Formula  Space group  Functional  Refractive index at 589 nm (across c)  Refractive index at 589 nm (along c)
CsMg4SbAs2  P4/mmm  r2SCAN+rVV10 shifted to the HSE06 gap  3.03  3.08